formula  space group  case  functional  band gap by G0W0 from HSE06 with spin-orbit coupling [eV]  splitting of the conduction edge between the spins by G0W0 from HSE06 with spin-orbit coupling [eV]  margin from the conduction edge up to the lowest empty d level by G0W0 from HSE06 with spin-orbit coupling [eV]
Ag2MnS4Si  I-4  start: HSE06  spin-polarised G0W0@HSE06 (with r2SCAN+U's spin-orbit coupling added)  3.36  0.00  1.11